Calculated properties

AlFeMn (space group P4/nmm) by DFT-HSE06 (remark: doubtful: it includes the strain energy of another functional's geometry) -> enthalpy of formation 0.28 eV per atom
Ta3Al2Si4 (space group Fddd) by DFT-r2SCAN -> enthalpy of formation -0.40 eV per atom
Nb2O3V (space group P4/mmm) by DFT-r2SCAN -> enthalpy of formation -2.20 eV per atom
PtTaTiW (space group F-43m) by DFT-PBEsol -> enthalpy of formation -0.39 eV per atom
Nb2AuSn (space group P4/mmm) by DFT-r2SCAN -> enthalpy of formation -0.18 eV per atom
Al3Li2Sr (space group P6/mmm) by DFT (LDA) -> enthalpy of formation -0.23 eV per atom
BMo3N5 (space group Cm) by DFT-r2SCAN -> enthalpy of formation -0.67 eV per atom
Cu2Se3 (space group Cmcm) by vdW-DF-cx (remark: doubtful: it includes the strain energy of another functional's geometry) -> enthalpy of formation 0.11 eV per atom